Calculated properties

crystal  symmetry  method  result
Y15WO32  No. 8  r2SCAN meta-GGA  unit cell volume (Z = 2) 1230 Å³
Co3Ca2As4  No. 115  r²SCAN+rVV10  unit cell volume (9 atoms) 155.3 Å³; volume per atom 17.26 Å³
Bi24V2O41  P222  HSE06 hybrid DFT  unit cell volume 1099 Å³; number of atoms in the cell 67; volume per atom 16.41 Å³
Bi4Cd2Mg2Li3Na  No. 111  r²SCAN+rVV10  unit cell volume 321.7 Å³; number of formula units Z 1; volume per atom 26.81 Å³
face-centered tetragonal indium  -  DFT (PBEsol)  unit cell volume (2 atoms) 51.08 Å³
TaAu8  I4/mmm  DFT (PBEsol)  unit cell volume (Z = 2) 310.0 Å³
Heusler Pd2MnSb  No. 225  SevenNet-l3i5 (machine-learned potential)  unit cell volume (Z = 4) 271.1 Å³
Ca3AlGe2  Pnma  r2SCAN meta-GGA  unit cell volume (Z = 4) 623.3 Å³
wurtzite-derived Zn2PN3  -  r2SCAN meta-GGA  unit cell volume 250.6 Å³; number of formula units Z 4
Re2MoO9  Cmmm  DFT (PBE)  unit cell volume (Z = 2) 361.8 Å³
strontium nitride (Sr3N2)  No. 167  r2SCAN meta-GGA  unit cell volume (hexagonal axes, 30 atoms) 675.9 Å³
cubic rubidium hexaiodotellurate  -  r2SCAN meta-GGA  unit cell volume 1630 Å³; number of atoms in the cell 36